Crystal; Symmetry; System; Method; Sommerfeld coefficient γ [mJ/(mol K²)]
1T-VSeS; -; -; PBEsol+DMFT; 10.299
(1 0 0)-oriented NiCo₃ surface; No. 139; 7.0 Å film; PBEsol+DMFT; 76.52